U2PdGa3(31-2) surface in Cm; DFT-r2SCAN; surface formation energy 1.2 J/m^2
K4HgAs2 in R-3m, at 300 K; r2SCAN+rVV10; phononic part of the thermal conductivity 1.2 W/m-K; lattice thermal conductivity κ_l in the absence of isotopic disorder 1.2 W/m-K; lattice thermal conductivity at a crystallite size of 100 nm 0.87 W/m-K; lattice component of thermal diffusivity 1.1 mm²/s; C_V per unit volume 1.09 MJ/(m³ K); anharmonic linewidth/frequency (heat-capacity-weighted, %) 3.6
K2HgNp3O12 in C2/m; DFT-r2SCAN; energy separation to the next valence band of the same spin 0.39 eV; energy distance to the opposite-spin VBM 0.34 eV
AlPTe3Se in P1; DSH; computed E_g^dir 1.438 eV
CuZnInSe3 in Cm; DFT-PBEsol; formation enthalpy -0.5 eV atom⁻¹
TiAl2Ge(110) surface in I4/mmm; DFT (LDA); E_vac − E_F 4.2 eV
CuAuO2 in P6_3/mmc; DFT-r2SCAN; absorptive part of the interband relative permittivity at 0.5 eV 7.5; absorptive part of the interband relative permittivity at 0.75 eV 17; absorptive part of the interband relative permittivity at 1 eV 31; absorptive part of the interband relative permittivity at 1.25 eV 8.9; absorptive part of the interband relative permittivity at 1.5 eV 4.5; absorptive part of the interband relative permittivity at 2 eV 7.1
Rh3AuGe4 in Pm; DFT-r2SCAN; modulus of elasticity in shear 70.8 GPa; elastic modulus (E) 184 GPa; lateral contraction ratio ν 0.30; D_calc 10.4 g/cm^3; bulk modulus (K) 153 GPa; elastic anisotropy (universal index) 0.36
V6GaIr in Pm-3, 1:1 superlattice; DFT-r2SCAN; formation enthalpy -0.4 eV atom⁻¹
Zr4InGa in P4/mcc; DFT-r2SCAN; real part ε_1 of the complex permittivity for 633 nm light 0.79; ε″(633 nm) 16
K3LiPtO4 in C2/c; DFT-HSE06; computed direct gap E_g^dir 1.53 eV
KNa2BaFeTi3Si4O18 in P1; r2SCAN+U; main component V_zz of the EFG tensor at K 1.26 ×10²¹ V/m²; K-site field-gradient asymmetry parameter 0.99; K NQCC (absolute value) 1.84 MHz; highest K NQR frequency 1.06 MHz; main component V_zz of the EFG tensor at Ba -5.60 ×10²¹ V/m²; Ba-site field-gradient asymmetry parameter 0.61
aluminum orthophosphate in Pnma; DD-r2SCANH; computed electronic band gap 10.4 eV [expt.: AlPO4 (phase not stated): optical gap = 8.1 eV]
BiGa2O2(AsO4) in C2/c, n-type conduction; HSE06+SOC; Seebeck coefficient at 300 K and a carrier concentration of 1e+18 cm⁻³ -430 μV K⁻¹; Seebeck coefficient at 300 K and a carrier concentration of 1e+19 cm⁻³ -238 μV K⁻¹; Seebeck coefficient at 300 K and a carrier concentration of 1e+20 cm⁻³ -83 μV K⁻¹; Seebeck coefficient at 300 K and a carrier concentration of 1e+21 cm⁻³ -18 μV K⁻¹
La3Co2Sn4 in C2/m; DFT-r2SCAN; Co–Sn nearest-neighbor distance 2.61 angstrom; La–Co nearest-neighbor distance 3.13 angstrom; La–Sn nearest-neighbor distance 3.30 angstrom
Sc4ZnAl3 in R-3m; DFT-r2SCAN; formation enthalpy -0.5 eV atom⁻¹
farringtonite-type Co3(PO4)2 in P21/c, (011) surface, ending in O (out of PO) over Co, O, P (out of PO) and O, from the bulk band edges; DFT-HSE06; surface IP 7.8 eV
silver aluminium telluride in I-42d; r2SCAN+rVV10 with independent particles and HSE06's gap, where absorption reaches 1 per μm; optical absorption edge taken at α = 1 μm⁻¹ 2.30 eV
AgCuGa2TeSe3 in P1; DFT-PBEsol; atomic volume 24 A^3/atom
HfFeB3 in Cmcm; DFT-r2SCAN; d_NN(B–B) 1.78 angstrom; Fe–B nearest-neighbor distance 2.08 angstrom; Hf–B nearest-neighbor distance 2.46 angstrom
trigonal BaSb2O6(10-11)/cubic ZnS(110) stack; r2SCAN+rVV10 with HSE06 band edges; valence band offset E_v(BaSb2O6) − E_v(ZnS) -2.50 eV; conduction band offset E_c(BaSb2O6) − E_c(ZnS) -1.03 eV
h-boron nitride in P6_3/mmc, uniaxial strain ∥ [1-100]: -0.75%; QSGW; computed electronic band gap 6.9 eV [expt.: unstrained BN (hexagonal, P63/mmc): band gap = 5.9 eV (direct)]
MnSn2Br6 in C2/m; r2SCAN+U+rVV10; DOS effective mass m_d* of the conduction band 0.76 m_0; conduction band effective density of states N_c at 300 K 1.7e+19 cm⁻³; gap to the next-higher conduction band in the same spin channel 0.33 eV; hole eff. mass 1.9 m_0; hole DOS effective mass 3.3 m_0; effective valence band density of states (300 K) 1.5e+20 cm⁻³
Sr2CaAl in P4mm; vdW-DF; wavenumber of the lowest-lying optical phonon at the Brillouin zone centre (negative if imaginary) 64.72 1/cm